compound	symmetry	case	functional	result
monoclinic LaBaBS<sub>4</sub>	No. 11	T = 300 K	r2SCAN	lattice thermal conductivity along the a axis 0.76 W/m·K; lattice thermal conductivity along [010] 1.0 W/m·K; lattice thermal conductivity along the c axis 1.1 W/m·K
Y3MnGaS7	P63	at 300 K	r2SCAN	lattice thermal conductivity along the a axis 1.5 W/m·K; lattice thermal conductivity along [010] 1.5 W/m·K; lattice thermal conductivity along the c axis 2.6 W/m·K
orthorhombic Sn<sub>2</sub>BaS<sub>5</sub>	No. 56	T = 300 K	r²SCAN+rVV10	κ<sub>ph</sub> 1.7 W/m·K; lattice thermal conductivity without isotope scattering 1.7 W/m·K; lattice thermal conductivity including grain-boundary scattering (100 nm grains) 1.2 W/m·K; thermal diffusivity due to phonons 1.1 mm²/s; C<sub>V</sub>/V 1.50 MJ/(m³ K); anharmonic linewidth/frequency (heat-capacity-weighted, %) 2.3
monoclinic Ni<sub>3</sub>K<sub>2</sub>F<sub>8</sub>	No. 12	T = 300 K	r²SCAN+U	κ<sub>ph</sub> 3.2 W/m·K; lattice thermal conductivity without isotope scattering 3.2 W/m·K; lattice thermal conductivity including grain-boundary scattering (100 nm grains) 2.4 W/m·K; thermal diffusivity due to phonons 1.3 mm²/s; C<sub>V</sub>/V 2.43 MJ/(m³ K); anharmonic linewidth/frequency (heat-capacity-weighted, %) 2.8
orthorhombic AlBa<sub>3</sub>HO<sub>4</sub>	No. 62	T = 300 K	r2SCAN	lattice thermal conductivity along the a axis 1.9 W/m·K; lattice thermal conductivity along [010] 1.8 W/m·K; lattice thermal conductivity along the c axis 1.8 W/m·K